With r2SCAN+U, we obtain for FrMnVF6 [Imma, orthorhombic] a mean atomic volume of 17 Å^3/atom.